Simulation summary

With r2SCAN+rVV10, we obtain for C8H12N6NiO6 in #14 an energy separation to the next valence band of the same spin of 0.20 eV. Calculations on Co3MgO6 in #5 with r2SCAN+U yield a Pugh's ratio B/G of 1.65, a longitudinal wave speed cL of 6.96 km/s, a transverse sound velocity of 4.02 km/s, a Debye-averaged speed of sound of 4.47 km/s, a θD of 622 K and a lower limit of lattice thermal conductivity of 1.8 W/m-K. Calculations on Ge2Si2Sr3 in #71 with r²SCAN yield a B0 of 47 GPa. With r2SCAN+SOC, we obtain for C3KN5O4 in #14 a spin-splitting energy ΔE (VB) of 0.00 meV, a k-linear spin-splitting coefficient of the valence band of 0.00 eV Å, a magnitude of the conduction-band spin splitting of 0.00 meV and a coefficient α of the linear-in-k spin splitting in the conduction band of 0.00 eV Å.